Computed values

We ran r2SCAN meta-GGA on HfSbTi in P4/nmm and found that its Sb 5p orbital occupancy per atom is 3.7 and its E_F-referenced center of mass of the occupied Sb 5p partial DOS is -4.17 eV.
We ran r2SCAN meta-GGA on Ba2Zn3AlSn4 in P-4m2 and found that its electronic density of states at the Fermi level N(E_F) is 0.19 per eV per atom.
We ran MACE-MPA-0 (machine-learned potential) on AgAlSe₄Si in I4̄ and found that its formation enthalpy is -0.54 eV atom⁻¹.
When LaAu3In in Cmcm is calculated with r2SCAN meta-GGA, the electronic density of states at the Fermi level N(E_F) is 0.49 per eV per atom.
When Ti₃La/hafnium oxide is calculated with r²SCAN with HSE06 band edges (remark: a learned potential made the glass; doubtful), the hole Schottky barrier is 4.53 eV.
When AuCu₅Sc₆ in Cmmm is calculated with r2SCAN meta-GGA, the bare Drude plasma energy is 4.48 eV, the minimum principal-axis bare plasma energy ħω_p,min is 4.30 eV, the lowest volume plasmon energy E_p is 12.80 eV, the −Re(ε)/Im(ε) at a wavelength of 633 nm is 0.44, the absorptance averaged over the solar spectrum in the opaque limit is 40 % and the visible light transmittance of a 10 nm film is 55 %.
When Ba₂F₉Zn₂ in Pnma is calculated with HSE06 hybrid DFT, the computed E_g is 0.18 eV.
We ran mBEEF on AgAlSiTe₄ in I4̄ and found that its computed largest gap near E_F is 1.697 eV and its computed HOMO-LUMO gap is 1.697 eV.
When germanium monoxide (GeO) in P2₁2₁2₁ is calculated with r2SCAN meta-GGA (remark: signs depend on the cell's orientation), the electro-optical coefficient r41 is -1.74 pm/V, the electro-optical coefficient r52 is -0.50 pm/V and the electro-optical coefficient r63 is 0.42 pm/V.
When a film of SiC₂N₄(100) (Pn3̄m) on InGaO₃(101̄2) (P6₃/mmc) is calculated with r²SCAN+rVV10, the shortest interatomic distance across the interface is 1.61 Å.
We ran r2SCAN meta-GGA on Pd₃SSe₂ in P4₂/mbc and found that its formation enthalpy is -0.42 eV atom⁻¹.
When the (110) surface of Pb3SSeTe in P21/m (7.7 Å film) is calculated with mBEEF, the computed E_g is 1.45 eV.
When AlHf₃PdPt₂Zn₂ in Amm2 is calculated with r2SCAN meta-GGA, the Hf 5d orbital occupancy per atom is 3.1, the E_F-referenced center of mass of the occupied Hf 5d partial DOS is -2.80 eV, the Pd 4d orbital occupancy per atom is 9.3, the E_F-referenced center of mass of the occupied Pd 4d partial DOS is -3.85 eV, the Pt 5d orbital occupancy per atom is 8.9 and the E_F-referenced center of mass of the occupied Pt 5d partial DOS is -4.33 eV.
When antisite tin on the magnesium sublattice (Sn_Mg) in MgP₂Sn in I4̄2d is calculated with r²SCAN with HSE06 band edges, the N_unpaired (q = +2) is 0.00, the N_unpaired (q = +1) is 1 and the N_unpaired (q = 0) is 0.00.
We ran r2SCAN meta-GGA on Cr₂O₅V in Cmcm and found that its formation enthalpy is -2.46 eV atom⁻¹.
When P₂S₈Zn₃ in P4̄n2 is calculated with r2SCAN meta-GGA, the distance to the convex hull is 0.0 meV per atom, the energy of cohesion is 3.26 eV atom⁻¹ and the density ρ is 3.06 g/cm^3.
When Ca2PtScO6 in P21/c is calculated with r2SCAN meta-GGA (remark: without LO-TO splitting), the highest Γ-point phonon frequency is 736 cm^-1.
When NiY₅Zn₄ in P4/mmm is calculated with r2SCAN meta-GGA, the bulk modulus K is 69 GPa.
When an isolated sheet of magnesium iodide (MgI₂) in R3̄m (2-layer) is calculated with DFT-LDA, the harmonic mean of the directional hole effective masses is 0.759 m₀.
We ran r2SCAN meta-GGA on Br₂Ca₃O₄Te in Amm2 and found that its mean Bader basin volume V_Bader of Ca is 13.2 Å³, its mean Bader basin volume V_Bader of Te is 18.6 Å³, its mean Bader basin volume V_Bader of Br is 37.7 Å³ and its mean Bader basin volume V_Bader of O is 14.4 Å³.
When CaCu₄O₈Sr₃ in Pmmm is calculated with r²SCAN+U, the Cu 3d orbital occupancy per atom is 9.3, the mean energy of the filled copper 3d states measured from the valence band edge is -4.24 eV, the O 2p orbital occupancy per atom is 5.3 and the mean energy of the filled oxygen 2p states measured from the valence band edge is -2.48 eV.
When LuNi2B2C in I4/mmm (+1.5% uniaxial strain along [001], other dimensions held) is calculated with DFT-LDA, the electronic density of states near the Fermi level (within about 0.2 eV) is 0.502 states/eV per atom, the strain energy per atom is 2.137 meV per atom and the stress along the uniaxial loading direction (positive for tension) is 5.272 GPa.
We ran r2SCAN meta-GGA on Ni2RhGe in P4/mmm and found that its Ni 3d orbital occupancy per atom is 8.8, its E_F-referenced center of mass of the occupied Ni 3d partial DOS is -1.88 eV, its Rh 4d orbital occupancy per atom is 8.4, its E_F-referenced center of mass of the occupied Rh 4d partial DOS is -2.95 eV, its Ge 4s orbital occupancy per atom is 1.5 and its E_F-referenced center of mass of the occupied Ge 4s partial DOS is -9.52 eV.
When MnNi₃ScZr in R3m is calculated with r²SCAN + SOC, the anisotropy constant K is -0.56 MJ/m³, the anisotropy energy E_ani is -0.30 meV per magnetic atom and the total spin magnetisation (μ₀M_spin) is 0.42 T.
When SnSiTe3 in P-31m is calculated with r2SCAN meta-GGA, the net magnetic moment μ is 0.00 μB per atom.
We ran r²SCAN+rVV10 on C8H18N4O3 in C2/c and found that its m_e* (DOS) is 1.4 m₀, its conduction-band effective DOS at 300 K is 4.3e+19 cm⁻³, its splitting between the lowest and second-lowest conduction bands is 0.03 eV, its m_h* is 2.7 m₀, its valence-band density-of-states effective mass is 4.1 m₀ and its effective valence band density of states (300 K) is 2.1e+20 cm⁻³.
We ran r²SCAN+rVV10 and r²SCAN on cubic perovskite barium zirconium sulfide and found that its Frohlich constant for electrons is 1.25, its conduction-band polaron binding energy is 45 meV, its effective mass of the electron polaron is 0.38 m₀, its Fröhlich polaron coupling constant for holes is 2.00, its stabilisation energy of the hole polaron is 74 meV and its hole-polaron mass m_pol is 1.4 m₀.
We ran r2SCAN meta-GGA on IrY₆Zn₅ in Cmmm and found that its interband ε_2 at 0.5 eV is 58, its interband ε_2 at 0.75 eV is 33, its interband ε_2 at 1 eV is 22, its interband ε_2 at 1.25 eV is 21, its interband ε_2 at 1.5 eV is 19 and its interband ε_2 at 2 eV is 15.
When Co₂Pt in P3̄m1 is calculated with r2SCAN meta-GGA, the net magnetic moment μ is 1.35 μB per atom.
When Cs2Pb2ICl5 in Amm2 is calculated with r²SCAN+rVV10, the m_e* (DOS) is 0.73 m₀, the conduction-band effective DOS at 300 K is 1.6e+19 cm⁻³, the splitting between the lowest and second-lowest conduction bands is 0.01 eV, the m_h* is 0.27 m₀, the valence-band density-of-states effective mass is 0.27 m₀ and the effective valence band density of states (300 K) is 3.5e+18 cm⁻³.
When Al₃As₂CuSe₂ in P4̄m2 is calculated with SevenNet-0 (machine-learned potential), the average volume per atom is 22.8 Å³/atom.
When V2Mo2O11 in Pmn21 is calculated with r²SCAN+U, the bulk modulus K is 86 GPa.